{"compound": "Ir₃Ti₂Mg₂", "space_group": "R3̄m", "method": "r2SCAN", "Mg-site Vzz [×10²¹ V/m²]": -1.36, "ηQ(Mg)": 0.00, "unsigned quadrupole coupling constant (QCC) of Mg [MHz]": 6.54, "position of the highest-frequency peak in the magnesium NQR spectrum [MHz]": 1.96, "Ti-site Vzz [×10²¹ V/m²]": 4.13, "ηQ(Ti)": 0.00}
{"compound": "ZnRh₄Nb₃", "space_group": "Pmma", "method": "r2SCAN", "Zn-site Vzz [×10²¹ V/m²]": -1.75, "ηQ(Zn)": 0.15, "unsigned quadrupole coupling constant (QCC) of Zn [MHz]": 5.15, "position of the highest-frequency peak in the zinc NQR spectrum [MHz]": 1.54}
{"compound": "Sc₅Y₂", "space_group": "C2/m", "method": "r2SCAN", "Y-site Vzz [×10²¹ V/m²]": -0.76, "ηQ(Y)": 0.78}
{"compound": "PbK₂I₄", "space_group": "Cmmm", "method": "r²SCAN+rVV10", "K-site Vzz [×10²¹ V/m²]": -0.53, "ηQ(K)": 0.33, "unsigned quadrupole coupling constant (QCC) of K [MHz]": 0.775, "position of the highest-frequency peak in the potassium NQR spectrum [MHz]": 0.394, "Pb-site Vzz [×10²¹ V/m²]": 2.87, "ηQ(Pb)": 0.62}
{"compound": "PbPt₂Yb₂", "space_group": "P4/mbm", "method": "r2SCAN", "Pb-site Vzz [×10²¹ V/m²]": 10.1, "ηQ(Pb)": 0.00}
{"compound": "RhMg₂LaBa", "space_group": "P4/mmm", "method": "r2SCAN", "Ba-site Vzz [×10²¹ V/m²]": -2.39, "ηQ(Ba)": 0.00, "unsigned quadrupole coupling constant (QCC) of Ba [MHz]": 13.6, "position of the highest-frequency peak in the barium NQR spectrum [MHz]": 6.82, "La-site Vzz [×10²¹ V/m²]": -5.96, "ηQ(La)": 0.00}
{"compound": "PtCaGe", "space_group": "Pnma", "method": "r2SCAN", "Ca-site Vzz [×10²¹ V/m²]": 0.82, "ηQ(Ca)": 0.37, "unsigned quadrupole coupling constant (QCC) of Ca [MHz]": 0.809, "position of the highest-frequency peak in the calcium NQR spectrum [MHz]": 0.171, "Ge-site Vzz [×10²¹ V/m²]": 8.61, "ηQ(Ge)": 0.02}
{"compound": "C7H9FN2O2", "space_group": "P-1", "method": "r²SCAN+rVV10", "F-site Vzz [×10²¹ V/m²]": 28.3, "ηQ(F)": 0.11}
{"compound": "UCuFrS₃", "space_group": "Cmcm", "method": "r²SCAN+rVV10", "Fr-site Vzz [×10²¹ V/m²]": 17.7, "ηQ(Fr)": 0.78, "Cu-site Vzz [×10²¹ V/m²]": -0.90, "ηQ(Cu)": 0.58, "unsigned quadrupole coupling constant (QCC) of Cu [MHz]": 4.81, "position of the highest-frequency peak in the copper NQR spectrum [MHz]": 2.53}
{"compound": "Na2PuSnCl8", "space_group": "P2/m", "method": "r²SCAN+U", "Na-site Vzz [×10²¹ V/m²]": 0.62, "ηQ(Na)": 0.32, "unsigned quadrupole coupling constant (QCC) of Na [MHz]": 1.57, "position of the highest-frequency peak in the sodium NQR spectrum [MHz]": 0.796, "Sn-site Vzz [×10²¹ V/m²]": -8.69, "ηQ(Sn)": 0.40}
{"compound": "ordered Sc₂SbTe₀.₅Se₀.₅", "space_group": "P2/m", "method": "r2SCAN", "Te-site Vzz [×10²¹ V/m²]": -2.25, "ηQ(Te)": 0.95, "Se-site Vzz [×10²¹ V/m²]": 1.36, "ηQ(Se)": 0.89}
{"compound": "Ga₂InPt₉", "space_group": "P4/mmm", "method": "r2SCAN", "In-site Vzz [×10²¹ V/m²]": 1.74, "ηQ(In)": 0.00, "unsigned quadrupole coupling constant (QCC) of In [MHz]": 32.6, "position of the highest-frequency peak in the indium NQR spectrum [MHz]": 5.43, "Ga-site Vzz [×10²¹ V/m²]": -0.43, "ηQ(Ga)": 0.00}
{"compound": "Al₈Co₄Sr", "space_group": "I4/mmm", "method": "r2SCAN", "Sr-site Vzz [×10²¹ V/m²]": 2.50, "ηQ(Sr)": 0.00, "unsigned quadrupole coupling constant (QCC) of Sr [MHz]": 18.4, "position of the highest-frequency peak in the strontium NQR spectrum [MHz]": 3.07, "Co-site Vzz [×10²¹ V/m²]": -2.22, "ηQ(Co)": 0.89}
{"compound": "SnZr₃", "space_group": "Pm3̄m", "method": "r2SCAN", "Zr-site Vzz [×10²¹ V/m²]": -6.70, "ηQ(Zr)": 0.00, "unsigned quadrupole coupling constant (QCC) of Zr [MHz]": 28.5, "position of the highest-frequency peak in the zirconium NQR spectrum [MHz]": 8.55, "Sn-site Vzz [×10²¹ V/m²]": 0.00}
{"compound": "PdCaSb", "space_group": "P6̄m2", "method": "r2SCAN", "Ca-site Vzz [×10²¹ V/m²]": 0.04, "Pd-site Vzz [×10²¹ V/m²]": 11.7, "ηQ(Pd)": 0.00, "unsigned quadrupole coupling constant (QCC) of Pd [MHz]": 186, "position of the highest-frequency peak in the palladium NQR spectrum [MHz]": 55.9, "Sb-site Vzz [×10²¹ V/m²]": 16.6}
{"compound": "Pb₂AgTlCl₆", "space_group": "R3", "method": "r²SCAN+rVV10", "Tl-site Vzz [×10²¹ V/m²]": 7.53, "ηQ(Tl)": 0.00, "Ag-site Vzz [×10²¹ V/m²]": 1.34, "ηQ(Ag)": 0.00}
{"compound": "Al₄Ni₃Co", "space_group": "P4/mmm", "method": "r2SCAN", "Co-site Vzz [×10²¹ V/m²]": 0.55, "ηQ(Co)": 0.00, "unsigned quadrupole coupling constant (QCC) of Co [MHz]": 5.61, "position of the highest-frequency peak in the cobalt NQR spectrum [MHz]": 1.20}
{"compound": "SrRuCuGe2", "space_group": "I-4m2", "method": "r2SCAN", "Sr-site Vzz [×10²¹ V/m²]": -2.88, "ηQ(Sr)": 0.00, "unsigned quadrupole coupling constant (QCC) of Sr [MHz]": 21.2, "position of the highest-frequency peak in the strontium NQR spectrum [MHz]": 3.53, "Ru-site Vzz [×10²¹ V/m²]": -5.70, "ηQ(Ru)": 0.00}
{"compound": "InIrRuY₂", "space_group": "Imm2", "method": "r2SCAN", "Y-site Vzz [×10²¹ V/m²]": -6.36, "ηQ(Y)": 0.41, "Ru-site Vzz [×10²¹ V/m²]": -6.02, "unsigned quadrupole coupling constant (QCC) of Ru [MHz]": 67.0, "position of the highest-frequency peak in the ruthenium NQR spectrum [MHz]": 20.1}
{"compound": "AlAu₃Ba₂", "space_group": "Pmm2", "method": "r2SCAN", "Al-site Vzz [×10²¹ V/m²]": 3.64, "ηQ(Al)": 0.10, "unsigned quadrupole coupling constant (QCC) of Al [MHz]": 12.9, "position of the highest-frequency peak in the aluminum NQR spectrum [MHz]": 3.86}
{"compound": "PtPd₂RhGe₂", "space_group": "Pmc2₁", "method": "r2SCAN", "Rh-site Vzz [×10²¹ V/m²]": 1.10}
{"compound": "AlGa₂PdY", "space_group": "I4̄m2", "method": "r2SCAN", "Y-site Vzz [×10²¹ V/m²]": 3.02, "ηQ(Y)": 0.00, "Pd-site Vzz [×10²¹ V/m²]": -2.32, "ηQ(Pd)": 0.00, "unsigned quadrupole coupling constant (QCC) of Pd [MHz]": 37.1, "position of the highest-frequency peak in the palladium NQR spectrum [MHz]": 11.1}
{"compound": "PbAgOBr", "space_group": "P4/nmm", "method": "r²SCAN+rVV10", "Ag-site Vzz [×10²¹ V/m²]": 1.67, "ηQ(Ag)": 0.00, "Pb-site Vzz [×10²¹ V/m²]": -28.9, "ηQ(Pb)": 0.00, "O-site Vzz [×10²¹ V/m²]": 1.03, "ηQ(O)": 0.00}
{"compound": "CuLaO₃", "space_group": "P2₁/c", "method": "r2SCAN", "La-site Vzz [×10²¹ V/m²]": -18.2, "ηQ(La)": 0.44, "unsigned quadrupole coupling constant (QCC) of La [MHz]": 90.8, "position of the highest-frequency peak in the lanthanum NQR spectrum [MHz]": 19.1, "Cu-site Vzz [×10²¹ V/m²]": -14.9, "ηQ(Cu)": 0.04}
{"compound": "Cu₄PdZr", "space_group": "F4̄3m", "method": "r2SCAN", "Zr-site Vzz [×10²¹ V/m²]": 0.00, "Pd-site Vzz [×10²¹ V/m²]": 0.00, "Cu-site Vzz [×10²¹ V/m²]": -2.75, "ηQ(Cu)": 0.00, "unsigned quadrupole coupling constant (QCC) of Cu [MHz]": 14.6, "position of the highest-frequency peak in the copper NQR spectrum [MHz]": 7.32}
{"compound": "RuSnCaO₆", "space_group": "P3̄1c", "method": "r2SCAN", "Ru-site Vzz [×10²¹ V/m²]": 3.73, "ηQ(Ru)": 0.00, "unsigned quadrupole coupling constant (QCC) of Ru [MHz]": 41.5, "position of the highest-frequency peak in the ruthenium NQR spectrum [MHz]": 12.4, "O-site Vzz [×10²¹ V/m²]": 4.49, "ηQ(O)": 0.56}
{"compound": "Pt₃HfSc₂", "space_group": "Immm", "method": "r2SCAN", "Sc-site Vzz [×10²¹ V/m²]": -0.81, "ηQ(Sc)": 0.80, "unsigned quadrupole coupling constant (QCC) of Sc [MHz]": 4.29, "position of the highest-frequency peak in the scandium NQR spectrum [MHz]": 0.857, "ηQ(Hf)": 0.56}
{"compound": "Bi₃SbO₇", "space_group": "C222₁", "method": "r2SCAN", "Sb-site Vzz [×10²¹ V/m²]": 6.91, "ηQ(Sb)": 0.01, "unsigned quadrupole coupling constant (QCC) of Sb [MHz]": 90.7, "position of the highest-frequency peak in the antimony NQR spectrum [MHz]": 27.2}
{"compound": "VNiFrF₆", "space_group": "Imma", "method": "r²SCAN+U", "Fr-site Vzz [×10²¹ V/m²]": -3.26, "ηQ(Fr)": 0.79, "Ni-site Vzz [×10²¹ V/m²]": -3.81, "ηQ(Ni)": 0.08, "unsigned quadrupole coupling constant (QCC) of Ni [MHz]": 14.9, "position of the highest-frequency peak in the nickel NQR spectrum [MHz]": 7.47}
{"compound": "YAgAs2", "space_group": "P4/nmm", "method": "r2SCAN", "Y-site Vzz [×10²¹ V/m²]": 3.35, "ηQ(Y)": 0.00, "Ag-site Vzz [×10²¹ V/m²]": 0.58, "ηQ(Ag)": 0.00}
{"compound": "YRaF₅", "space_group": "C2/c", "method": "r2SCAN", "Ra-site Vzz [×10²¹ V/m²]": 10.5, "ηQ(Ra)": 0.90, "Y-site Vzz [×10²¹ V/m²]": -5.12, "ηQ(Y)": 0.79}
{"compound": "ScYSb₂", "space_group": "R3̄m", "method": "r²SCAN+rVV10", "Sb-site Vzz [×10²¹ V/m²]": 0.30, "ηQ(Sb)": 0.00, "unsigned quadrupole coupling constant (QCC) of Sb [MHz]": 4.00, "position of the highest-frequency peak in the antimony NQR spectrum [MHz]": 1.20}